rev-vdW-DF2 run on Hf3S2Te4 (P3m1) finished: unit-cell volume (9 atoms) = 244.7 Å³
r2SCAN run on O₂Ta (I4₁/a, No. 88) finished: unit-cell volume = 1124 Å³, number of atoms in the cell = 96
PBE run on HfMo2 (Fd-3m) finished: unit-cell volume = 434.9 Å³, number of atoms in the cell = 24
PBE run on AgF4 (P21/c) finished: unit-cell volume = 165.7 Å³, number of atoms in the cell = 10
r2SCAN run on B₂NbW (Amm2, No. 38) finished: unit-cell volume = 86.67 Å³, number of formula units Z = 2
HSE06 run on Au₂Ga₃Zn (Pn3̄m, No. 224) finished: unit-cell volume (Z = 2) = 225.9 Å³, volume per atom = 18.82 Å³
r2SCAN run on Hf₂In₂Rh₃ (R3m, No. 160) finished: unit-cell volume (hexagonal axes, Z = 3) = 386.6 Å³
r2SCAN run on B₂LuOs (Pnma, No. 62) finished: unit-cell volume (Z = 4) = 190.4 Å³
r2SCAN+U run on F₅KMn (P4/m, No. 83) finished: unit-cell volume = 106.5 Å³, number of formula units Z = 1, volume per atom = 15.22 Å³
r2SCAN run on La4SnPTe2 (P2/m) finished: unit-cell volume (Z = 1) = 265.9 Å³, volume per atom = 33.24 Å³
r2SCAN run on H₂In₃PTe₃ (P1, No. 1) finished: unit-cell volume (Z = 1) = 280.3 Å³
PBEsol run on MgS₄Zn₃ (I4̄2m, No. 121) finished: unit-cell volume = 320.4 Å³, number of formula units Z = 2